Computed values

Within r2SCAN+U, monoclinic YCrNbO6 (No. 14) is found to have a cell volume V (36 atoms) of 411.1 Å³.
orthorhombic La2YAl (No. 63) was studied in r2SCAN meta-GGA, where its unit cell volume equals 474.7 Å³, its number of formula units Z equals 4 and its volume per atom equals 29.67 Å³.
tetragonal Cs4Ba2As2Te (No. 139) was studied in DFT (PBE), where its unit cell volume equals 918.9 Å³ and its number of atoms in the cell equals 18.
monoclinic CdZn2Cl5 (No. 12) was studied in r2SCAN+rVV10, where its volume of the unit cell (32 atoms) equals 777.0 Å³.
Within DFT-LDA, tetragonal SrRu2P2 (No. 139) is found to have a volume of the unit cell (10 atoms) of 173.0 Å³.
Within r2SCAN meta-GGA, orthorhombic RuRhNiCu (No. 35) is found to have a unit-cell volume (Z = 2) of 101.6 Å³.
Within r2SCAN+rVV10, hexagonal C3H3Br2Cu2N3 (No. 186) is found to have a conventional cell volume (78 atoms) of 1082 Å³.
Within r2SCAN meta-GGA, KAlTiO4 (P63) is found to have a volume of the unit cell of 895.4 Å³ and a number of atoms in the cell of 56.
Within HSE06 hybrid DFT, monoclinic silver selenite (No. 14) is found to have a volume of the unit cell (24 atoms) of 371.5 Å³ and a volume per atom of 15.48 Å³.
Within r2SCAN meta-GGA, tetragonal Sc3GeS2 (No. 139) is found to have a cell volume V (12 atoms) of 226.4 Å³.
Within r2SCAN meta-GGA, orthorhombic Zr3Ga (No. 51) is found to have a cell volume (32 atoms) of 658.9 Å³.
Within HSE06 hybrid DFT, K2Hg3Sn2S8 (Aea2) is found to have a unit cell volume of 1748 Å³ and a number of formula units Z of 4.
triclinic seleninyl fluoride (No. 1) was studied in optB88-vdW, where its unit cell volume equals 65.55 Å³ and its number of atoms in the cell equals 4.
Within DFT (PBEsol), tetragonal W4N3 (No. 139) is found to have a cell volume of 152.7 Å³ and a number of formula units Z of 2.
Within DFT (PBE), thenardite (sodium sulfate) is found to have a unit cell volume of 734.4 Å³, a number of formula units Z of 8 and a volume per atom of 13.11 Å³.
ZrTaGe2Si2 (C2) was studied in DFT (PBEsol), where its unit cell volume (12 atoms) equals 190.5 Å³.
hexagonal IrRu2Co (No. 187) was studied in MACE-MPA-0 (machine-learned potential), where its cell volume equals 53.63 Å³ and its number of atoms in the cell equals 4.
trigonal AuPd2AgSn2 (No. 156) was studied in rMS-RPBEl, where its cell volume equals 107.0 Å³ and its number of atoms in the cell equals 6.
tetragonal LaCu2Ge2 (No. 139) was studied in DFT (PBEsol), where its unit cell volume (10 atoms) equals 176.0 Å³ and its volume per atom equals 17.60 Å³.
Within r2SCAN meta-GGA, rhombohedral CsRb3Gd4Se8 (No. 166) is found to have a volume of the conventional unit cell (hexagonal axes) of 1533 Å³, a number of formula units Z of 3 and a volume per atom of 31.95 Å³.
Within DFT (PBEsol), tetragonal K2CsSbO4 (No. 82) is found to have a unit cell volume (Z = 2) of 354.9 Å³ and a volume per atom of 22.18 Å³.
Within DFT (PBEsol), Na2LiNi3O6 (P-1) is found to have a volume of the conventional unit cell of 112.0 Å³ and a number of formula units Z of 1.
Within r2SCAN+U, monoclinic Mn2In4O9 (No. 8) is found to have a unit cell volume (30 atoms) of 366.0 Å³.
Within r2SCAN+rVV10, rhombohedral K2TlInBr6 (No. 146) is found to have a cell volume V (hexagonal axes) of 1070 Å³ and a number of atoms in the cell of 30.
Within r2SCAN meta-GGA, monoclinic RaSrZrO4 (No. 12) is found to have a conventional cell volume (Z = 4) of 467.9 Å³ and a volume per atom of 16.71 Å³.
tetragonal Ca2TiGeN4 (No. 82) was studied in PET-OMat-S+D3(BJ) (machine-learned potential), where its unit cell volume (Z = 2) equals 219.9 Å³.
Within GFN1-xTB (tight binding), PbBi2Te2Se2 (P2/m) is found to have a unit cell volume (14 atoms) of 390.8 Å³ and a volume per atom of 27.92 Å³.
Within DFT (PBEsol), cubic indium monotelluride (No. 225) is found to have a cell volume V (Z = 4) of 233.8 Å³.
Within PET-MAD-S 1.6 (machine-learned potential), In4N3P (Cm) is found to have a volume of the unit cell of 567.7 Å³ and a number of formula units Z of 4.
Within SevenNet-l3i5 (machine-learned potential), orthorhombic Hf2Ti2VN5 (No. 44) is found to have a cell volume V (Z = 2) of 207.3 Å³.
rhombohedral cadmium hexafluorozirconate (No. 148) was studied in DFT (PBEsol), where its conventional cell volume (hexagonal axes, Z = 3) equals 446.1 Å³.
Within r2SCAN meta-GGA, Fe2P-type Mn2P (P-62m) is found to have a unit cell volume (9 atoms) of 112.0 Å³ and a volume per atom of 12.45 Å³.